Q: What does r2SCAN+rVV10 give for PtF5 [C2/c]?
A: The effective hole mass along a direction tilted 12° from the c axis is 4.6 m₀, the hole effective mass at 12 degrees from the direction perpendicular to the bc plane is 7.0 m₀ and the effective hole mass parallel to b is 20 m₀.

Q: What does DFT-PBEsol give for the (101) surface of Ba5 In4 Mg4 [C2/m] (14.1 Å film)?
A: The E_surf is 0.61 J m⁻².